Calculated properties

| compound | symmetry | method | result |
|---|---|---|---|
| Sr2NbO4 | I4/mmm | DFT-PBEsol | unit-cell volume 200.6 Å³; number of atoms in the cell 14; volume per atom 14.33 Å³ |
| BaPtNi | Imma | DFT-r2SCAN | unit-cell volume (12 atoms) 235.4 Å³ |
| AlBe4Cu | R-3m, No. 166 | DFT-r2SCAN | unit-cell volume (hexagonal axes, Z = 6) 340.9 Å³ |
| MgGeO2 | Cm | rev-vdW-DF2 | unit-cell volume 194.3 Å³; number of formula units Z 4; volume per atom 12.14 Å³ |
| Sc4O4SeS | P-6m2, No. 187 | r2SCAN+rVV10 | unit-cell volume (10 atoms) 138.0 Å³ |
| CuNi3Fe2 | P4/mmm, No. 123 | DFT-PBEsol | unit-cell volume (Z = 1) 64.66 Å³; volume per atom 10.78 Å³ |
| B2AlSb3 | I-4m2, No. 119 | DFT-r2SCAN | unit-cell volume (Z = 2) 260.4 Å³ |
| FeIrSr | Imma, No. 74 | DFT-PBEsol | unit-cell volume 214.7 Å³; number of formula units Z 4 |